Computed values

formula	space group	method	result
GaAl5P6	P3m1	PET-OMat-S+D3(BJ) (machine-learned potential)	unit cell volume (12 atoms) 242.9 Å³
SbSe2Tl	R-3m	PBEsol	unit cell volume (hexagonal axes) 330.3 Å³; number of formula units Z 3
CaLaRh2Ru2	Imm2	r²SCAN	unit cell volume 220.3 Å³; number of atoms in the cell 12
IrPt	Pmma	HSEsol	unit cell volume 57.40 Å³; number of atoms in the cell 4